Simulation summary

AlBNP (Pmm2, No. 25), +2.4% uniaxial deformation along [001], cell otherwise fixed by OFR2 → DOS near EF (about ±0.2 eV) 0.181 states/eV per atom, mean Fermi speed 7.852 10⁵ m/s, elastic strain energy 5.003 meV atom⁻¹, σ (uniaxial, tension positive) 6.085 GPa
Ti2Te (P63/mmc) by optB86b-vdW → DOS near EF (about ±0.2 eV) 0.709 states/eV per atom
Al5Sc4Mg(101) surface (P4/mmm, No. 123), 9.3 Å thick film by DFT-LDA → DOS near EF (about ±0.2 eV) 0.922 states/eV per atom
ZnNi2Sc2 (Immm, No. 71), -2.25% equibiaxial strain in (010), other strain components zero by r2SCAN meta-GGA → DOS near EF (about ±0.2 eV) 0.586 states/eV per atom, elastic strain energy 14.57 meV atom⁻¹, half-trace of the in-plane stress tensor (compression negative) -6.602 GPa
MoNaCl6 (R-3, No. 148), uniaxial strain ε = +1% along [0001] by SCAN → DOS near EF (about ±0.2 eV) 0.587 states/eV per atom, spin polarisation near the Fermi level 100 %, maximum site-projected spin moment 0.955 μB
AlPt2Ba2 (R-3m, No. 166) by DFT-LDA → DOS near EF (about ±0.2 eV) 0.697 states/eV per atom
SrCaIrPtSn4 (Amm2), +1% biaxial strain in the (001) plane, other dimensions held by DFT (PBEsol) → DOS near EF (about ±0.2 eV) 0.396 states/eV per atom, elastic strain energy 2.942 meV atom⁻¹, half-trace of the in-plane stress tensor (compression negative) 1.962 GPa
TiMo2S2Se4 (P3m1), -2% uniaxial strain along [1-100] by HSE06+D3(BJ) → DOS near EF (about ±0.2 eV) 0.107 states/eV per atom
Ti2Ta2CN (P-3m1, No. 164) by DFT (PBEsol) → DOS near EF (about ±0.2 eV) 0.709 states/eV per atom, direction-averaged ωp 3.361 eV, in-plane Drude plasma frequency 3.425 eV, c-axis Drude plasma frequency 3.229 eV, orientation-averaged ρλ product 12.72 10⁻¹⁶ Ω m², ρλ figure of merit for basal-plane transport 12.41 10⁻¹⁶ Ω m²
HfWCu4 (F-43m) by HSE06 hybrid DFT → DOS near EF (about ±0.2 eV) 0.473 states/eV per atom, spin polarisation near the Fermi level -31.76 %, maximum site-projected spin moment 1.959 μB
PdNiSn, (010) film, about 9 Å thick (on the ordered crystal's own axes), with Cu for the outermost Pd by vdW-DF-cx → DOS near EF (about ±0.2 eV) 0.471 states/eV per atom
Al2CS (R-3m, No. 166) by DFT-LDA → DOS near EF (about ±0.2 eV) 0.057 states/eV per atom